With r2SCAN+D3(BJ), we obtain for In₂GaPAs₂ (I4̄m2) a unit cell volume of 302.9 Å³, a number of formula units Z of 2 and a volume per atom of 25.24 Å³. With vdW-DF2, we obtain for cubic ZrO₂ a unit cell volume (12 atoms) of 140.6 Å³.